Q: What does r²SCAN give for tetragonal LiGa₂AsS₂ (I4̄m2, No. 119)?
A: The net magnetic moment is 0.00 μB per atom.